Computed values

At the HSE06 level, Bi8SiF6 (space group No. 1) (wavelength: 193) shows an index of refraction at λ = 193 nm (HSE06) of 0.94 and a birefringence at 193 nm from the HSE06 band structure of 0.267.